At the PET-OMat-S (machine-learned potential) level, Al1 Cu1 Ni2 [I-4m2, #119] shows a unit cell volume (Z = 2) of 92.74 Å³.
According to DFT-PBEsol, C1 Ge5 Si1 Sn1 [Pm, #6] has a unit cell volume of 163.5 Å³, a number of atoms in the cell of 8 and a volume per atom of 20.44 Å³.
At the MACE-MPA-0 (machine-learned potential) level, AgCoOS [R3m] shows a unit cell volume (hexagonal axes, Z = 3) of 161.4 Å³ and a volume per atom of 13.45 Å³.
At the DFT-r2SCAN level, Nb1 O3 Sr1 [P2₁/c, #14] shows a unit cell volume (20 atoms) of 264.4 Å³.
At the DFT-r2SCAN level, Ba2 Cu2 Hf1 S4 Se1 [C2/m, #12] shows a unit cell volume of 460.8 Å³ and a number of atoms in the cell of 20.
At the rVV10 level, Cu2 Mg1 [Fd-3m, #227] shows a unit cell volume (Z = 8) of 352.4 Å³ and a volume per atom of 14.68 Å³.
According to DFT-PBEsol, Pd1 Si2 Ta2 [Immm, #71] has a unit cell volume (Z = 2) of 148.6 Å³.
According to Stillinger-Weber (force field), Cd2Zn3SeSTe3 [Cm] has a unit cell volume of 1095 Å³, a number of atoms in the cell of 40 and a volume per atom of 27.37 Å³.
According to MACE-MPA-0 (machine-learned potential), O1 Si1 Y1 [R-3m, #166] has a unit cell volume (hexagonal axes, Z = 6) of 311.1 Å³.
According to DFT-r2SCAN, Al2 B3 Li1 O10 Si1 [P-1, #2] has a unit cell volume of 527.7 Å³, a number of formula units Z of 4 and a volume per atom of 7.760 Å³.
According to DFT-r2SCAN, D023-ZrGa₃ [I4/mmm, #139] has a unit cell volume of 272.6 Å³ and a number of formula units Z of 4.
According to DFT-PBEsol, TaZrC2 [P4/mmm] has a unit cell volume of 46.91 Å³, a number of atoms in the cell of 4 and a volume per atom of 11.73 Å³.
According to SevenNet-0 (machine-learned potential), C2 Mo1 Nb1 V2 [P4mm, #99] has a unit cell volume of 70.68 Å³ and a number of atoms in the cell of 6.
At the r²SCAN+rVV10 level, Ba₂(OH)₄·3H₂O [Pm, #6] shows a unit cell volume of 187.2 Å³ and a number of atoms in the cell of 19.
According to MACE-MPA-0 (machine-learned potential), Nb₂CP MAX phase has a unit cell volume of 109.8 Å³ and a number of formula units Z of 2.
At the DFT-HSE06 level, O3 Rb1 Ru1 [R-3m, #166] shows a unit cell volume (hexagonal axes, 30 atoms) of 460.7 Å³ and a volume per atom of 15.36 Å³.